First-principles data

| compound | space group | theory | tantalum 5d density of states at the Fermi energy per eV per tantalum atom | tungsten 5d density of states at the Fermi energy per eV per tungsten atom |
|---|---|---|---|---|
| Ta2W | Cmcm | DFT (r2SCAN) | 0.70 | 0.66 |